First-principles data

Q: What does r²SCAN give for Ir2Ni8W (space group P-1)?
A: The energy above hull is 92 meV/atom, the cohesive energy is 5.42 eV/atom, the states at Fermi level is 0.95 per eV per atom, the unenhanced Sommerfeld coefficient is 24.5 mJ/(mol K²), the density is 13.52 g/cm³ and the formation energy with spin-orbit coupling is -0.021 eV/atom.

Task: estimate the r²SCAN result for La3MgPd2 (space group P4/mmm).
Answer: energy above hull 90 meV/atom, cohesive energy 4.15 eV/atom, states at Fermi level 0.85 per eV per atom, unenhanced Sommerfeld coefficient 12.06 mJ/(mol K²) and density 6.68 g/cm³